First-principles data

Compound & Space group & Method & Result \\
\hline
vasilite (Pd$_{16}$S$_7$) & - & r²SCAN & mean Bader atomic volume of palladium 15.8 Å^3; mean Bader atomic volume of sulfur 15.8 Å^3 \\
orthorhombic In$_7$La$_3$ & Cmmm & r²SCAN & mean Bader atomic volume of lanthanum 24.6 Å^3; mean Bader atomic volume of indium 29.0 Å^3 \\
ZrFe6Ga6 & Immm & r²SCAN & mean Bader atomic volume of zirconium 14.6 Å^3; mean Bader atomic volume of iron 12.4 Å^3; mean Bader atomic volume of gallium 15.3 Å^3 \\
PaI4 & C2/c & r2SCAN+rVV10 & mean Bader atomic volume of protactinium 22.7 Å^3; mean Bader atomic volume of iodine 50.3 Å^3 \\